compound & symmetry & case & functional & volume [Å³/atom] \\
\hline
AlAg$_{4}$Sc$_{5}$ & No. 123 & (100) plane strained biaxially by -0.75% & DFT (PBEsol) & 19.2 \\
PaLi$_{3}$I$_{2}$Cl$_{6}$ & No. 12 & - & r2SCAN+rVV10 & 27.0 \\